Simulation summary

Compound; Symmetry; Method; Result
Ni2Sr3O5; Immm, No. 71; MACE-MPA-0 (machine-learned potential); "cell volume (20 atoms) 290.0 Å³; volume per atom 14.50 Å³"
Si2GeC3; Cm, No. 8; PBEsol; "cell volume 262.1 Å³; number of atoms in the cell 24"
Sb2AsS2; C2/m, No. 12; r2SCAN+D4; "cell volume 493.8 Å³; number of formula units Z 4"
Mo3TaS8; P-6m2, No. 187; optB88-vdW; "cell volume 226.0 Å³; number of formula units Z 1"
Au2SnH8; P-1, No. 2; rev-vdW-DF2; cell volume (11 atoms) 125.4 Å³
WTi4; I4/m, No. 87; PET-OMat-S (machine-learned potential); cell volume (Z = 2) 170.0 Å³
Al4Cu3Ru; P4/mmm, No. 123; SOGGA; cell volume (8 atoms) 103.5 Å³
Cu3RhTi4; P4mm, No. 99; MACE-MPA-0 (machine-learned potential); "cell volume 116.6 Å³; number of formula units Z 1; volume per atom 14.57 Å³"
Ga3BP4; R3m, No. 160; MACE-MPA-0+D3(BJ) (machine-learned potential); "cell volume (hexagonal axes) 430.2 Å³; number of formula units Z 3"
silicon carbide; P42/mnm, No. 136; PBE; cell volume (8 atoms) 87.60 Å³
Fe2LiNaP2; P4mm, No. 99; PBEsol; "cell volume 88.37 Å³; number of formula units Z 1"
BaCd2As2S6; Cmce; r2SCAN+rVV10; "cell volume 1069 Å³; number of formula units Z 4"